TiWMoAl (F-43m)
functional: DFT (r2SCAN)
unit-cell volume (Z = 4): 248.6 Å³

B20 CoSi (P213)
functional: PET-MAD-S 1.6 (machine-learned potential)
unit-cell volume: 83.93 Å³
number of atoms in the cell: 8

Li2RhBeP2 (P-4m2)
functional: DFT (r2SCAN)
unit-cell volume: 81.30 Å³
number of formula units Z: 1
volume per atom: 13.55 Å³

CaCdV$_2$O$_7$ (C2)
functional: PET-OMAD-S (machine-learned potential)
unit-cell volume (22 atoms): 313.6 Å³

SiTi (Fm$\bar{3}$m)
functional: DFT (PBEsol)
unit-cell volume: 127.9 Å³
number of formula units Z: 4

Au$_2$PdPbO$_4$ (I$\bar{4}$m2)
functional: DFT (PBE)
unit-cell volume (Z = 2): 233.6 Å³

NaSH (Pbcm)
functional: PET-OMAD-S+D3(BJ) (machine-learned potential)
unit-cell volume (Z = 4): 185.3 Å³

B3 ZnO
functional: PBE+D3(BJ)
unit-cell volume: 97.16 Å³
number of atoms in the cell: 8

LaNiO3 (R-3c)
functional: MACE-MPA-0 (machine-learned potential)
unit-cell volume (hexagonal axes, 30 atoms): 356.3 Å³

CuO (Fm-3m)
functional: DFT-LDA
unit-cell volume: 71.37 Å³
number of atoms in the cell: 8
volume per atom: 8.921 Å³

MoFeB$_8$ (C2/m)
functional: DFT (PBE)
unit-cell volume: 159.3 Å³
number of atoms in the cell: 20

fluorite-type PtAl$_2$
functional: RPBE
unit-cell volume: 214.6 Å³
number of atoms in the cell: 12

MnFe$_6$ (C2/m)
functional: DFT (PBE)
remark: doubtful
unit-cell volume (Z = 2): 152.3 Å³

Cu$_2$ZnBr$_4$ (P$\bar{4}$2m)
functional: AM05
unit-cell volume: 178.9 Å³
number of formula units Z: 1

La$_4$Pt (P2/m)
functional: DFT (r2SCAN)
unit-cell volume (Z = 1): 179.5 Å³

Na$_4$NdPu$_3$S$_8$ (R$\bar{3}$m)
functional: DFT (r2SCAN)
unit-cell volume (hexagonal axes): 1152 Å³
number of atoms in the cell: 48

Cs$_6$VP$_4$ (P6$_3$mc)
functional: r2SCAN+rVV10
unit-cell volume: 842.2 Å³
number of formula units Z: 2

BaPbHf$_2$O$_6$ (Imm2)
functional: hybrid DFT (HSE06)
unit-cell volume (Z = 2): 289.4 Å³

In3S4 (Cmmm)
functional: PET-OMAD-S (machine-learned potential)
unit-cell volume (Z = 2): 312.8 Å³
volume per atom: 22.35 Å³

ZrGe$_2$O$_6$ (C222)
functional: MACE-MPA-0 (machine-learned potential)
unit-cell volume: 358.2 Å³
number of formula units Z: 2

Al$_3$P$_2$As (Cm)
functional: DFT (PBE)
unit-cell volume (24 atoms): 522.6 Å³

Mg$_3$SbP (Ibca)
functional: r2SCAN+rVV10
unit-cell volume: 2016 Å³
number of atoms in the cell: 80

ordered Ba$_{0.5}$Ca$_{1.5}$La (P4/mmm)
functional: DFT (PBEsol)
unit-cell volume (6 atoms): 247.7 Å³

wurtzite AlAs (P63mc)
functional: DFT (PBEsol)
unit-cell volume (Z = 2): 91.67 Å³

LiSrP (P$\bar{6}$m2)
functional: AM05
unit-cell volume (3 atoms): 66.77 Å³

Be$_8$Ta$_3$Ti (Fmmm)
functional: DFT (PBEsol)
unit-cell volume: 538.6 Å³
number of atoms in the cell: 48

Rb3GaO3 (C2/m)
functional: DFT (PBEsol)
unit-cell volume: 553.6 Å³
number of formula units Z: 4

Be$_3$Ti$_7$N$_9$ (R3m)
functional: DFT (PBE)
unit-cell volume (hexagonal axes, Z = 3): 507.9 Å³

Cd2Nb2O7 (Ima2)
functional: DFT (r2SCAN)
unit-cell volume (44 atoms): 563.2 Å³

RbCrSe$_2$ (R3m)
functional: DFT (r2SCAN)
unit-cell volume (hexagonal axes): 298.6 Å³
number of formula units Z: 3
volume per atom: 24.88 Å³

Mg2Cu3Zn3 (Amm2)
functional: PET-MAD-S 1.6 (machine-learned potential)
unit-cell volume (16 atoms): 227.6 Å³
volume per atom: 14.23 Å³

Zn2F5 (Cmmm)
functional: r2SCAN+rVV10
unit-cell volume (Z = 2): 186.1 Å³